We ran DFT-r2SCAN on Sc2TiO5 [Cmcm] (at 600 K) and found that its lattice thermal conductivity κL in the a direction is 4.8 W m-1 K-1, its κph ∥ b is 4.2 W m-1 K-1 and its κL along c is 4.7 W m-1 K-1.
When RbNi(CN)2Cl [I4/mmm, tetragonal] is calculated with DFT-r2SCAN, the formation enthalpy is -0.46 eV per atom.
We ran r²SCAN+rVV10 on C11H12N4O8Zn2 [P-1] and found that its elastic tensor component C24 is 12.0 GPa, its elastic tensor component C25 is 1.7 GPa, its elastic tensor component C26 is 6.0 GPa, its elastic tensor component C34 is 9.4 GPa, its elastic tensor component C35 is -2.4 GPa and its elastic tensor component C36 is -3.3 GPa.
We ran r²SCAN with HSE06 band edges on the point defect S_O in anticotunnite Li2O (in the growth regime where the defect forms most readily) (remark: further charges may be stable) and found that its defect formation energy E^f for a mid-gap Fermi level is 1.94 eV.